Computed values

Crystal	Space group	Theory	Atomic volume [Å^3/atom]
CaInPuBr6	P-31c	r2SCAN+rVV10	36
In3NAs2	P3m1	mBEEF	24
BaAu2GeS4	I222	r2SCAN+rVV10	25
Sr3Ca4Au4	Immm	r2SCAN	31